First-principles data

| Compound | Symmetry | Method | Result |
|---|---|---|---|
| Cu2 Ir1 Ni1 Ru2 | C2/m | DFT-PBEsol | conventional cell volume (Z = 4) 300.2 Å³ |
| N6 Ru1 W5 | P-6m2 | DFT-r2SCAN | unit cell volume 122.8 Å³; number of atoms in the cell 12 |
| C2H2BClF3N | P-1 | rVV10 | unit cell volume 486.2 Å³; number of formula units Z 4 |
| cuprite-type Ag2O | - | optB88-vdW | cell volume 111.4 Å³; number of atoms in the cell 6 |
| ordered Al0.75Ga0.25N | Pm-3m | PET-OMat-S (machine-learned potential) | cell volume (8 atoms) 70.06 Å³ |
| Al1 Ga2 Gd3 Ni3 | Amm2 | DFT-PBEsol | conventional cell volume (18 atoms) 315.5 Å³; volume per atom 17.53 Å³ |
| SrV2O6 | C2/c | DFT-r2SCAN | unit cell volume 635.4 Å³; number of formula units Z 4; volume per atom 17.65 Å³ |
| Cr2 Ge1 | Cmcm | DFT-r2SCAN | unit cell volume (12 atoms) 183.4 Å³ |
| O3 Pb1 Te1 | P41 | DFT-r2SCAN | cell volume V (20 atoms) 345.0 Å³ |
| Cl2 F1 La1 | R3m | vdW-DF-cx | unit cell volume (hexagonal axes, Z = 3) 285.0 Å³; volume per atom 23.75 Å³ |
| Ag1 Al3 Ge2 La3 | P-62m | PET-MAD-S 1.6 (machine-learned potential) | volume of the conventional unit cell (Z = 1) 210.1 Å³ |
| Cu2 Ge1 I4 | P2/m | optB86b-vdW | unit cell volume (Z = 1) 214.0 Å³; volume per atom 30.57 Å³ |
| Al1 Hf1 Mg1 | P3 | DFT-r2SCAN | volume of the conventional unit cell 937.9 Å³; number of atoms in the cell 48 |
| Al1 Lu2 O6 Sc1 | C2/m | CAM-B3LYP | unit-cell volume (20 atoms) 222.5 Å³; volume per atom 11.13 Å³ |
| RbZr4N5 | R-3m | r2SCAN+rVV10 | cell volume (hexagonal axes) 407.4 Å³; number of atoms in the cell 30 |
| Ba2 O9 Sr1 Ti3 | Amm2 | PET-OMAD-S (machine-learned potential) | conventional cell volume 372.8 Å³; number of formula units Z 2 |